Calculated properties

Ag5Ti2 (R-3m), external pressure of 6 GPa
functional: PBEsol
average volume per atom: 15.9 Å³ per atom

F2OPd2 (I41/amd), free carriers (electrons)
functional: HSE06+SOC
S (300 K, doping 1e+18 cm⁻³): -719 uV/K
S (300 K, doping 1e+19 cm⁻³): -520 uV/K
S (300 K, doping 1e+20 cm⁻³): -321 uV/K
S (300 K, doping 1e+21 cm⁻³): -122 uV/K

Au2BiCs4Sb (Amm2)
functional: AK13
one-third of the trace of the high-frequency dielectric tensor: 5.671
n_avg (long-wavelength limit, mean over directions): 2.381

NaGeSbTe3 (P3m1)
functional: r²SCAN
ΔEf: -0.36 eV per atom

LaLiTe2 (Pmmn)
functional: r2SCAN+rVV10 shifted to the HSE06 gap
static refractive index n(0): 2.77
optical dielectric constant: 7.67
real refractive index (589 nm): 3.06
optical anisotropy Δn in the long-wavelength limit: 0.205
optical anisotropy Δn (589 nm): 0.146
direct absorption edge (α = 1 μm⁻¹): 1.54 eV

MgSeTeZn (R3m), 300 K
functional: r2SCAN+rVV10
size of cubic forces relative to harmonic forces in per cent for classical thermal motion: 21
percent 4-phonon contribution to τ⁻¹ of heat-carrying phonons: 16
tunnelling contribution as a percentage of thermal conductivity: 1

NiAs-type MoN (P63/mmc), (10-11) facet, Mo-terminated, with N beneath
functional: r²SCAN
electron work function: 3.94 eV
experimental value: MoN (phase not stated): work function 5.33 eV (capacitor top electrode material)

feldspar-type Ga2O8Si2Sr, antisite Ga on the Si sublattice, 8f (0.14, 0.42, 0.9), growth conditions giving the lowest defect formation energy
functional: r2SCAN with HSE06 band edges
remark: From another starting structure this defect rearranged the whole cell, so a lower form exists, its energies are upper limits, and its levels may be wrong
defect formation energy with EF halfway between the VBM and CBM: 1.15 eV